DFT results

compound, symmetry, theory, result
Zn9Ag2Zr, #166, DFT (r2SCAN), 4d-projected local density of states at the Fermi level per eV per zirconium atom 2.27; 4d-projected local density of states at the Fermi level per eV per silver atom 0.031; 3d-projected local density of states at the Fermi level per eV per zinc atom 0.009
FeLaSi2, #2, DFT (r2SCAN), 5d-projected local density of states at the Fermi level per eV per lanthanum atom 0.37; 4f-projected local density of states at the Fermi level per eV per lanthanum atom 0.073; 3d-projected local density of states at the Fermi level per eV per iron atom 0.74; 3p-projected local density of states at the Fermi level per eV per silicon atom 0.16
gadolinium polonide, #187, r2SCAN+rVV10, 5d-projected local density of states at the Fermi level per eV per gadolinium atom 0.21; 4f-projected local density of states at the Fermi level per eV per gadolinium atom 0.013; 6p-projected local density of states at the Fermi level per eV per polonium atom 0.010
C11b Ni2Ta, -, DFT (r2SCAN), 5d-projected local density of states at the Fermi level per eV per tantalum atom 0.46; 3d-projected local density of states at the Fermi level per eV per nickel atom 0.23
Cu6PtPd5, #65, DFT (r2SCAN), 4d-projected local density of states at the Fermi level per eV per palladium atom 0.61; 5d-projected local density of states at the Fermi level per eV per platinum atom 1.03; 3d-projected local density of states at the Fermi level per eV per copper atom 0.52
Pt9YLa2, #166, DFT (r2SCAN), 5d-projected local density of states at the Fermi level per eV per lanthanum atom 0.51; 4f-projected local density of states at the Fermi level per eV per lanthanum atom 0.079; 4d-projected local density of states at the Fermi level per eV per yttrium atom 0.68; 5d-projected local density of states at the Fermi level per eV per platinum atom 0.70
TiNbMoCo, F-43m, DFT (r2SCAN), 3d-projected local density of states at the Fermi level per eV per titanium atom 0.37; 4d-projected local density of states at the Fermi level per eV per niobium atom 0.41; 4d-projected local density of states at the Fermi level per eV per molybdenum atom 0.32; 3d-projected local density of states at the Fermi level per eV per cobalt atom 0.23
La3NiPt, P21/m, DFT (r2SCAN), 5d-projected local density of states at the Fermi level per eV per lanthanum atom 0.84; 4f-projected local density of states at the Fermi level per eV per lanthanum atom 0.084; 3d-projected local density of states at the Fermi level per eV per nickel atom 0.31; 5d-projected local density of states at the Fermi level per eV per platinum atom 0.12
Pt2Ru, #63, DFT (r2SCAN), 4d-projected local density of states at the Fermi level per eV per ruthenium atom 1.36; 5d-projected local density of states at the Fermi level per eV per platinum atom 0.94
Ag2Sb3Te3Se2, #139, r2SCAN+rVV10, 4d-projected local density of states at the Fermi level per eV per silver atom 0.045; 5s-projected local density of states at the Fermi level per eV per antimony atom 0.023; 5p-projected local density of states at the Fermi level per eV per antimony atom 0.59; 5s-projected local density of states at the Fermi level per eV per tellurium atom 0.061; 5p-projected local density of states at the Fermi level per eV per tellurium atom 0.16; 4p-projected local density of states at the Fermi level per eV per selenium atom 0.16
V5WMo2, Pbam, DFT (r2SCAN), 3d-projected local density of states at the Fermi level per eV per vanadium atom 0.85; 5d-projected local density of states at the Fermi level per eV per tungsten atom 0.36; 4d-projected local density of states at the Fermi level per eV per molybdenum atom 0.39
AuSc6As2Se3, #12, DFT (r2SCAN), 3d-projected local density of states at the Fermi level per eV per scandium atom 0.73; 5d-projected local density of states at the Fermi level per eV per gold atom 0.051; 4s-projected local density of states at the Fermi level per eV per arsenic atom 0.003; 4p-projected local density of states at the Fermi level per eV per arsenic atom 0.057; 4p-projected local density of states at the Fermi level per eV per selenium atom 0.072
GaRh4As, #26, DFT (r2SCAN), 4d-projected local density of states at the Fermi level per eV per rhodium atom 1.09; 4s-projected local density of states at the Fermi level per eV per gallium atom 0.045; 4p-projected local density of states at the Fermi level per eV per gallium atom 0.12; 4s-projected local density of states at the Fermi level per eV per arsenic atom 0.032; 4p-projected local density of states at the Fermi level per eV per arsenic atom 0.14
Zn4PdLa2Si3, #115, DFT (r2SCAN), 5d-projected local density of states at the Fermi level per eV per lanthanum atom 0.80; 4f-projected local density of states at the Fermi level per eV per lanthanum atom 0.071; 4d-projected local density of states at the Fermi level per eV per palladium atom 0.20; 3d-projected local density of states at the Fermi level per eV per zinc atom 0.012; 3p-projected local density of states at the Fermi level per eV per silicon atom 0.23
Ni5Cr, #189, DFT (r2SCAN), 3d-projected local density of states at the Fermi level per eV per chromium atom 0.61; 3d-projected local density of states at the Fermi level per eV per nickel atom 0.85
Co13Y3B2, #191, DFT (r2SCAN), 4d-projected local density of states at the Fermi level per eV per yttrium atom 0.37; 3d-projected local density of states at the Fermi level per eV per cobalt atom 1.04; 2p-projected local density of states at the Fermi level per eV per boron atom 0.21